Task: estimate the r2SCAN meta-GGA result for BaMg4Pd [Pmma].
Answer: C11 50.4 GPa, C12 32.5 GPa, C13 21.2 GPa, C22 49.7 GPa, C23 22.1 GPa and C33 41.4 GPa

Q: What does r2SCAN+rVV10 give for CuHg2AlSe4 [I-4]?
A: The C11 is 80.1 GPa, the C12 is 55.5 GPa, the C13 is 54.5 GPa, the C33 is 75.3 GPa, the C44 is 28.3 GPa and the C66 is 28.8 GPa.

Task: estimate the r2SCAN+rVV10 result for ScGeTe3 [P21/m].
Answer: C44 2.3 GPa, C55 10.1 GPa, C66 18.0 GPa, C15 0.4 GPa, C25 2.0 GPa and C35 3.0 GPa

Q: What does r2SCAN meta-GGA give for Sc6BiSb2Se3 [C2/m]?
A: The C44 is 70.1 GPa, the C55 is 38.2 GPa, the C66 is 37.7 GPa, the C15 is 13.9 GPa, the C25 is -10.9 GPa and the C35 is -8.7 GPa.

Task: estimate the r2SCAN meta-GGA result for CuMg2IrO6 [P1].
Answer: C11 286 GPa, C12 127 GPa, C13 113 GPa, C22 244 GPa, C23 95.2 GPa and C33 239 GPa

Task: estimate the r2SCAN+rVV10 result for C20H22N4O6S2 [P-1].
Answer: C11 33.2 GPa, C12 11.2 GPa, C13 16.9 GPa, C22 18.8 GPa, C23 8.7 GPa and C33 28.5 GPa

Q: What does r2SCAN meta-GGA give for CuPdScO4 [Imma]?
A: The C11 is 243 GPa, the C12 is 113 GPa, the C13 is 137 GPa, the C22 is 269 GPa, the C23 is 130 GPa and the C33 is 195 GPa.

Q: What does r2SCAN meta-GGA give for Ba4Ge5Si2 [P2/m]?
A: The C44 is 34.0 GPa, the C55 is 27.0 GPa, the C66 is 35.3 GPa, the C15 is -0.5 GPa, the C25 is -3.3 GPa and the C35 is 0.7 GPa.

Task: estimate the r2SCAN meta-GGA result for K3SbO3 [P213].
Answer: C11 33.8 GPa, C12 17.9 GPa and C44 12.6 GPa

Task: estimate the r2SCAN meta-GGA result for La2Au3ZnGa4 [P-4m2].
Answer: C11 159 GPa, C12 46.0 GPa, C13 83.6 GPa, C33 133 GPa, C44 44.7 GPa and C66 29.5 GPa

Task: estimate the r2SCAN meta-GGA result for La4RuAu [C2/c].
Answer: C44 12.9 GPa, C55 16.5 GPa, C66 11.2 GPa, C15 -0.7 GPa, C25 0.5 GPa and C35 -6.3 GPa

Q: What does r2SCAN meta-GGA give for K3NaP2O6F2 [P-3m1]?
A: The C11 is 73.9 GPa, the C12 is 25.5 GPa, the C13 is 14.4 GPa, the C33 is 82.5 GPa, the C44 is 9.4 GPa and the C14 is -3.3 GPa.

Q: What does r2SCAN+rVV10 give for C10H14O3S2 [P21]?
A: The C11 is 16.1 GPa, the C12 is 10.0 GPa, the C13 is 9.5 GPa, the C22 is 23.1 GPa, the C23 is 9.3 GPa and the C33 is 23.1 GPa.

Task: estimate the r2SCAN meta-GGA result for MgCo3B2 [P6422].
Answer: C11 339 GPa, C12 128 GPa, C13 94.0 GPa, C33 484 GPa and C44 50.1 GPa

Q: What does r2SCAN meta-GGA give for La5Nb2O12 [C2/m]?
A: The C44 is 45.0 GPa, the C55 is 57.5 GPa, the C66 is 52.8 GPa, the C15 is 4.3 GPa, the C25 is 1.4 GPa and the C35 is 3.6 GPa.

Task: estimate the r2SCAN+U result for TiV5(PO4)6 [P1].
Answer: C44 58.5 GPa, C55 53.4 GPa, C66 57.7 GPa, C14 4.8 GPa, C15 -6.1 GPa and C16 -3.4 GPa